Calculated properties

r2SCAN+rVV10 predicts that Ba<sub>7</sub>Sb<sub>3</sub>O<sub>2</sub> (I4/mmm, #139) has an average QTAIM charge of Ba of 1.26 e, an average QTAIM charge of Sb of -1.94 e and an average QTAIM charge of O of -1.49 e.